{"formula": "monoclinic Sr₄HfPbO₈", "sg": "P2/m", "xc": "PBEsol", "cell volume (Z = 1) [Å³]": 210.0, "volume per atom [Å³]": 15.00}
{"formula": "orthorhombic CaAl₄As₄S", "sg": "Amm2", "xc": "r2SCAN", "cell volume [Å³]": 460.8, "number of formula units Z": 2, "volume per atom [Å³]": 23.04}
{"formula": "orthorhombic TiWGe₂Si₂", "sg": "F222", "xc": "SevenNet-0 (machine-learned potential)", "cell volume [Å³]": 354.2, "number of atoms in the cell": 24}
{"formula": "cubic YPdPb", "sg": "F-43m", "xc": "r2SCAN", "cell volume [Å³]": 299.9, "number of formula units Z": 4}
{"formula": "Rh3P3I5Cl", "sg": "P31m", "xc": "LDA", "cell volume (Z = 1) [Å³]": 284.4}
{"formula": "tetragonal Mg₂Sc₂Co", "sg": "I4/mmm", "xc": "PBEsol", "cell volume [Å³]": 195.5, "number of atoms in the cell": 10}
{"formula": "trigonal Fe₂Co₃Ga", "sg": "P-3m1", "xc": "r2SCAN", "cell volume (12 atoms) [Å³]": 137.1}
{"formula": "rhombohedral Zn₂Ga₂O₅", "sg": "R3m", "xc": "SevenNet-l3i5 (machine-learned potential)", "cell volume (hexagonal axes) [Å³]": 307.3, "number of formula units Z": 3, "volume per atom [Å³]": 11.38}
{"formula": "Al4PAsSb2", "sg": "P3m1", "xc": "PBEsol", "cell volume (8 atoms) [Å³]": 202.6}
{"formula": "cubic TiRuAl₂", "sg": "F-43m", "xc": "PET-MAD-S 1.6 (machine-learned potential)", "cell volume (16 atoms) [Å³]": 230.6, "volume per atom [Å³]": 14.41}
{"formula": "tetragonal Hf₄TaN₄", "sg": "I4/m", "xc": "HSE06", "cell volume (Z = 2) [Å³]": 224.3}
{"formula": "cubic Ni₂In", "sg": "Fd-3m", "xc": "HSE06", "cell volume [Å³]": 326.5, "number of formula units Z": 8, "volume per atom [Å³]": 13.61}
{"formula": "tetragonal ZrTiGe", "sg": "I4/mmm", "xc": "r2SCAN", "cell volume [Å³]": 219.4, "number of atoms in the cell": 12}
{"formula": "monoclinic V₈GaC₄", "sg": "C2/m", "xc": "r2SCAN", "cell volume [Å³]": 289.4, "number of formula units Z": 2}
{"formula": "SnPtO4", "sg": "Cmmm", "xc": "mBEEF", "cell volume (Z = 2) [Å³]": 138.3, "volume per atom [Å³]": 11.52}
{"formula": "rhombohedral Si₃Ge₆C", "sg": "R3m", "xc": "r2SCAN", "cell volume (hexagonal axes) [Å³]": 593.9, "number of atoms in the cell": 30}
{"formula": "orthorhombic SrHgSn₂", "sg": "Cmcm", "xc": "PBEsol", "cell volume [Å³]": 466.7, "number of atoms in the cell": 16, "volume per atom [Å³]": 29.17}
{"formula": "CaLaN3", "sg": "I41md", "xc": "r2SCAN", "cell volume [Å³]": 301.6, "number of atoms in the cell": 20}
{"formula": "orthorhombic NiMgGa", "sg": "Amm2", "xc": "r2SCAN", "cell volume (Z = 4) [Å³]": 194.7}
{"formula": "cubic Si₅C₃", "sg": "P-43m", "xc": "PET-OMat-S (machine-learned potential)", "cell volume (8 atoms) [Å³]": 101.6}
{"formula": "rhombohedral BiAlO₃", "sg": "R3", "xc": "PBE", "cell volume (hexagonal axes, 30 atoms) [Å³]": 377.8}
{"formula": "tetragonal ScTiN₂", "sg": "P4/mmm", "xc": "PET-OMat-S (machine-learned potential)", "cell volume [Å³]": 41.92, "number of formula units Z": 1}
{"formula": "monoclinic Sb₂SeTe₂", "sg": "P2/m", "xc": "PET-OMat-S+D3(BJ) (machine-learned potential)", "cell volume [Å³]": 298.4, "number of atoms in the cell": 10}
{"formula": "CsK2AgS2", "sg": "Pnnm", "xc": "r²SCAN+rVV10", "cell volume [Å³]": 375.1, "number of formula units Z": 2}